With r2SCAN, we obtain for the Y-Mg-Cu compound Y$_5$Mg$_8$Cu$_5$ in Pmma a mean Bader basin volume (Y) of 18.5 Å³, a mean Bader basin volume (Mg) of 13.4 Å³ and a mean Bader basin volume (Cu) of 37.8 Å³.